Computed values

Within DFT-r2SCAN, LaRuSi (space group P4/nmm, #129) is found to have a V_zz(La) of -4.88 ×10²¹ V/m², an asymmetry parameter of the electric field gradient at La of 0.00, a magnitude of C_Q(La) of 24.3 MHz, a max. NQR freq. (La) of 5.21 MHz, a V_zz(Ru) of 4.47 ×10²¹ V/m² and an asymmetry parameter of the electric field gradient at Ru of 0.00. ScZr5 (space group P-62m, #189) was studied in DFT-r2SCAN, where its V_zz(Sc) equals 2.17 ×10²¹ V/m², its asymmetry parameter of the electric field gradient at Sc equals 0.00, its magnitude of C_Q(Sc) equals 11.5 MHz and its max. NQR freq. (Sc) equals 2.47 MHz. W3B (space group Cmcm, #63) was studied in DFT-r2SCAN, where its V_zz(B) equals 0.39 ×10²¹ V/m², its asymmetry parameter of the electric field gradient at B equals 0.41, its magnitude of C_Q(B) equals 0.385 MHz and its max. NQR freq. (B) equals 0.197 MHz. Within DFT-r2SCAN, Sc4Nb2In3N3 (space group C2/c, #15) is found to have a V_zz(Nb) of 5.22 ×10²¹ V/m², an asymmetry parameter of the electric field gradient at Nb of 0.38, a magnitude of C_Q(Nb) of 40.4 MHz and a max. NQR freq. (Nb) of 6.65 MHz. Ti4AlCO2 (space group P6_3/mmc, #194) was studied in DFT-r2SCAN, where its V_zz(Al) equals -3.90 ×10²¹ V/m², its asymmetry parameter of the electric field gradient at Al equals 0.00, its magnitude of C_Q(Al) equals 13.8 MHz, its max. NQR freq. (Al) equals 4.15 MHz, its V_zz(C) equals 0.28 ×10²¹ V/m² and its asymmetry parameter of the electric field gradient at C equals 0.00. AgSnSe2 (space group P4/mmm) was studied in DFT-r2SCAN, where its V_zz(Ag) equals 0.75 ×10²¹ V/m², its asymmetry parameter of the electric field gradient at Ag equals 0.00, its V_zz(Sn) equals -5.43 ×10²¹ V/m² and its asymmetry parameter of the electric field gradient at Sn equals 0.00. Within r2SCAN+rVV10, TcI3Cl (space group C2/m, #12) is found to have a V_zz(Tc) of -12.7 ×10²¹ V/m², an asymmetry parameter of the electric field gradient at Tc of 0.17, a magnitude of C_Q(Tc) of 39.5 MHz, a max. NQR freq. (Tc) of 6.56 MHz, a V_zz(Cl) of 14.3 ×10²¹ V/m² and an asymmetry parameter of the electric field gradient at Cl of 0.01. Cs2Y2ZrS6 (space group C2/m) was studied in r2SCAN+rVV10, where its V_zz(Cs) equals -14.1 ×10²¹ V/m², its asymmetry parameter of the electric field gradient at Cs equals 0.07, its magnitude of C_Q(Cs) equals 1.17 MHz, its max. NQR freq. (Cs) equals 0.250 MHz, its V_zz(Y) equals 2.04 ×10²¹ V/m² and its asymmetry parameter of the electric field gradient at Y equals 0.11. Within r2SCAN+rVV10, Ca2GeI6 (space group P-31m, #162) is found to have a V_zz(Ca) of 0.25 ×10²¹ V/m², an asymmetry parameter of the electric field gradient at Ca of 0.00, a magnitude of C_Q(Ca) of 0.251 MHz, a max. NQR freq. (Ca) of 0.054 MHz, a V_zz(Ge) of -0.33 ×10²¹ V/m² and an asymmetry parameter of the electric field gradient at Ge of 0.00. Mg(NO3)2 (space group Pa-3, #205) was studied in DFT-r2SCAN, where its V_zz(Mg) equals -0.193 ×10²¹ V/m², its asymmetry parameter of the electric field gradient at Mg equals 0.00, its magnitude of C_Q(Mg) equals 0.931 MHz, its max. NQR freq. (Mg) equals 0.279 MHz, its V_zz(N) equals -0.76 ×10²¹ V/m² and its asymmetry parameter of the electric field gradient at N equals 0.00. Within DFT-r2SCAN, Zr3AuZn2 (space group P4/mmm, #123) is found to have a V_zz(Zn) of 0.26 ×10²¹ V/m², an asymmetry parameter of the electric field gradient at Zn of 0.00, a magnitude of C_Q(Zn) of 0.763 MHz and a max. NQR freq. (Zn) of 0.229 MHz. Rh2PdPt (space group P4mm, #99) was studied in DFT-r2SCAN, where its V_zz(Pd) equals 1.41 ×10²¹ V/m², its asymmetry parameter of the electric field gradient at Pd equals 0.00, its magnitude of C_Q(Pd) equals 22.4 MHz and its max. NQR freq. (Pd) equals 6.73 MHz.